Computed values

| Compound | Symmetry | Case | Theory | Result |
|---|---|---|---|---|
| HfPd4Al3 | R-3m | - | r2SCAN | L* 79; CIELAB a* (+ red, − green) -5; b* value 11; chroma C* 12 |
| InCrTeO$_6$ | #163 | - | r2SCAN+U | average on-site force constant of In 209 N/m; average on-site force constant of Cr 413 N/m; average on-site force constant of Te 737 N/m; average on-site force constant of O 248 N/m |
| CdGaON | Pca21 | at 300 K | r2SCAN | a-axis κ$_{ph}$ within one 100 nm crystallite 6.0 W/mK; intragranular κ$_{lat}$ along the b axis (grain size 100 nm) 6.2 W/mK; grain-interior phonon thermal conductivity parallel to c at 100 nm grain size 8.5 W/mK |
| ordered Sr$_{0.5}$Ca$_{0.5}$RuSi | #99 | - | r2SCAN | spectral position of the reflectivity minimum 630 nm; R$_{min}$ at the reflectivity dip 36 % |